rhombohedral AlSiTe [R-3m] by r²SCAN+rVV10 (remark: doubtful) => lattice thermal conductivity κL along c at 300 K 2.083 W/m-K
rhombohedral ordered CdS0.8Te0.2 [R3m] by PBEsol (remark: doubtful) => lattice thermal conductivity κL along c at 300 K 2.277 W/m-K
trigonal ordered Ga0.5Al0.5As [P3m1], under biaxial strain of +0.5% in the (0001) plane by PBEsol (remark: doubtful: two programs disagree under PBEsol) => lattice thermal conductivity κL along c at 300 K 30.02 W/m-K [experimental value: unstrained Ga0.5Al0.5As (alloy, F-43m): thermal conductivity 11 W/(m K) (alloy)]
rhombohedral Bi2Te3 [R-3m] by rVV10 (remark: doubtful) => lattice thermal conductivity κL along c at 300 K 0.831 W/m-K [experimental value: thermal conductivity 0.7 W/(m K) (along c, 300 K, lattice part)]
InGa4AlAs6 [P3m1] by r2SCAN (remark: doubtful) => lattice thermal conductivity κL along c at 300 K 13.43 W/m-K